DFT results

Task: estimate the r2SCAN shifted to the HSE06 gap result for LaRhSe3 [Pnma].
Answer: theoretical absorption onset relative to the band gap 0.30 eV, absorption threshold for vertical transitions at α = 10 μm⁻¹ 1.36 eV, direct absorption coefficient at 589 nm 43 per μm and ideal PCE at 0.5 μm absorber thickness (direct transitions only) 19.6 %

Q: What does r2SCAN shifted to the HSE06 gap give for Li3Er2ScSe6 [C2/m] (remark: 4f levels left out)?
A: The theoretical absorption onset relative to the band gap is 0.90 eV, the absorption threshold for vertical transitions at α = 10 μm⁻¹ is 3.34 eV, the direct absorption coefficient at 589 nm is 0.00 per μm and the ideal PCE at 0.5 μm absorber thickness (direct transitions only) is 2.1 %.

Task: estimate the r2SCAN+rVV10 shifted to the HSE06 gap result for CeP2Se6 [P42/m].
Answer: theoretical absorption onset relative to the band gap 0.03 eV, absorption threshold for vertical transitions at α = 10 μm⁻¹ 1.56 eV, direct absorption coefficient at 589 nm 22 per μm and ideal PCE at 0.5 μm absorber thickness (direct transitions only) 32.1 %

Task: estimate the r2SCAN shifted to the HSE06 gap + SOC result for bismuth thiophosphate [P21/c].
Answer: theoretical absorption onset relative to the band gap 0.07 eV, absorption threshold for vertical transitions at α = 10 μm⁻¹ 2.59 eV, direct absorption coefficient at 589 nm 0.00 per μm and ideal PCE at 0.5 μm absorber thickness (direct transitions only) 13.3 %

Task: estimate the r2SCAN shifted to the HSE06 gap result for Pb2HfO6 [P42/mnm].
Answer: theoretical absorption onset relative to the band gap 0.63 eV, absorption threshold for vertical transitions at α = 10 μm⁻¹ 3.57 eV, direct absorption coefficient at 589 nm 0.00 per μm and ideal PCE at 0.5 μm absorber thickness (direct transitions only) 6.8 %

Task: estimate the r2SCAN+rVV10 shifted to the HSE06 gap result for Rb2Au2PaTe4 [C2/m].
Answer: theoretical absorption onset relative to the band gap 0.26 eV, absorption threshold for vertical transitions at α = 10 μm⁻¹ 2.53 eV, direct absorption coefficient at 589 nm 3.3 per μm and ideal PCE at 0.5 μm absorber thickness (direct transitions only) 23.6 %

Q: What does r2SCAN+U shifted to the HSE06 gap give for ZnNiFeO(PO4)2 [Pnma]?
A: The theoretical absorption onset relative to the band gap is 0.00 eV, the absorption threshold for vertical transitions at α = 10 μm⁻¹ is 1.07 eV, the direct absorption coefficient at 589 nm is 8.7 per μm and the ideal PCE at 0.5 μm absorber thickness (direct transitions only) is 32.0 %.

Q: What does r2SCAN shifted to the HSE06 gap give for MnV4S8 [C2/m]?
A: The theoretical absorption onset relative to the band gap is 0.01 eV, the absorption threshold for vertical transitions at α = 10 μm⁻¹ is 1.12 eV, the direct absorption coefficient at 589 nm is 35 per μm and the ideal PCE at 0.5 μm absorber thickness (direct transitions only) is 32.8 %.

Task: estimate the r2SCAN+rVV10 shifted to the HSE06 gap result for Rb2K2ZnSb2 [R-3m].
Answer: theoretical absorption onset relative to the band gap 0.65 eV, absorption threshold for vertical transitions at α = 10 μm⁻¹ 2.47 eV, direct absorption coefficient at 589 nm 1.2 per μm and ideal PCE at 0.5 μm absorber thickness (direct transitions only) 15.5 %

Task: estimate the r2SCAN+U shifted to the HSE06 gap result for Fe5Si3O12 [Cc].
Answer: theoretical absorption onset relative to the band gap 0.21 eV, absorption threshold for vertical transitions at α = 10 μm⁻¹ 4.17 eV, direct absorption coefficient at 589 nm 0.00 per μm and ideal PCE at 0.5 μm absorber thickness (direct transitions only) 6.8 %

Q: What does r2SCAN+rVV10 shifted to the HSE06 gap give for SrYCuSe3 [P21/m]?
A: The theoretical absorption onset relative to the band gap is 0.90 eV, the absorption threshold for vertical transitions at α = 10 μm⁻¹ is 3.27 eV, the direct absorption coefficient at 589 nm is 0.32 per μm and the ideal PCE at 0.5 μm absorber thickness (direct transitions only) is 10.1 %.

Task: estimate the r2SCAN+rVV10 shifted to the HSE06 gap result for La2YScSe6 [P21/c].
Answer: theoretical absorption onset relative to the band gap 0.20 eV, absorption threshold for vertical transitions at α = 10 μm⁻¹ 3.03 eV, direct absorption coefficient at 589 nm 0.00 per μm and ideal PCE at 0.5 μm absorber thickness (direct transitions only) 9.2 %

Q: What does r2SCAN shifted to the HSE06 gap give for Ag2Mg3(AsO4)3 [C2/c]?
A: The theoretical absorption onset relative to the band gap is 0.13 eV, the absorption threshold for vertical transitions at α = 10 μm⁻¹ is 3.20 eV, the direct absorption coefficient at 589 nm is 0.00 per μm and the ideal PCE at 0.5 μm absorber thickness (direct transitions only) is 7.5 %.

Task: estimate the r2SCAN+rVV10 shifted to the HSE06 gap result for Tl2CePuS4 [P2/m].
Answer: theoretical absorption onset relative to the band gap 0.14 eV, absorption threshold for vertical transitions at α = 10 μm⁻¹ 4.36 eV, direct absorption coefficient at 589 nm 0.00 per μm and ideal PCE at 0.5 μm absorber thickness (direct transitions only) 5.6 %

Task: estimate the r2SCAN+rVV10 shifted to the HSE06 gap result for Tl3Ce2NpSe6 [C2/m].
Answer: theoretical absorption onset relative to the band gap 0.54 eV, absorption threshold for vertical transitions at α = 10 μm⁻¹ 3.17 eV, direct absorption coefficient at 589 nm 0.00 per μm and ideal PCE at 0.5 μm absorber thickness (direct transitions only) 7.3 %

Q: What does r2SCAN shifted to the HSE06 gap give for OsSbAs [Pmn21]?
A: The theoretical absorption onset relative to the band gap is 0.45 eV, the absorption threshold for vertical transitions at α = 10 μm⁻¹ is 1.79 eV, the direct absorption coefficient at 589 nm is 17 per μm and the ideal PCE at 0.5 μm absorber thickness (direct transitions only) is 19.8 %.